Simulation summary

| formula | space group | case | functional | E_surf [J m-2] |
|---|---|---|---|---|
| TlSn2Br5 | I4/mcm | (100) slab | r2SCAN+rVV10 | 0.3 |
| Ba2PdGe3 | Fmmm | (010) slab | r2SCAN | 0.9 |
| TmCd3 | Cmcm | (010) slab, terminated by 2 Cd, with Tm beneath | r2SCAN | 1.0 |
| RhPd4Ga2Ge | Pbam | (100) slab | r2SCAN+rVV10 | 1.4 |